DFT results

GaAl2BAs4 in Pmm2 / r2SCAN / unit cell volume (8 atoms) 163.1 Å³
Si2GeN4 in Fd-3m / PET-OMat-S+D3(BJ) (machine-learned potential) / unit cell volume 492.2 Å³ / number of atoms in the cell 56
LaAu3 in Cmcm / r2SCAN / unit cell volume 357.9 Å³ / number of atoms in the cell 16
C1b MnNiSb / r2SCAN / unit cell volume (Z = 4) 204.4 Å³ / volume per atom 17.03 Å³
Cs2KEuF6 in Fm-3m / PBE / unit cell volume 912.4 Å³ / number of formula units Z 4
La3FeO6 in Cmc21 / HSE06 / unit cell volume 631.6 Å³ / number of atoms in the cell 40
K2Li2TiSe4 in C222 / HSE06 / unit cell volume 496.2 Å³ / number of atoms in the cell 18 / volume per atom 27.57 Å³
Na4SnO4 in P-1 / r2SCAN / unit cell volume (18 atoms) 267.1 Å³
SrLa2TiO6 in C2/m / MACE-MPA-0 (machine-learned potential) / unit cell volume 297.1 Å³ / number of formula units Z 2
ZnTlN3O6 in R3 / SevenNet-l3i5 (machine-learned potential) / unit cell volume (hexagonal axes) 446.0 Å³ / number of atoms in the cell 33 / volume per atom 13.51 Å³
RbLaTl2I6 in R3 / HSE06 / unit cell volume (hexagonal axes) 1562 Å³ / number of formula units Z 3 / volume per atom 52.07 Å³
Rb3ReO5 in P212121 / r2SCAN / unit cell volume (Z = 4) 846.4 Å³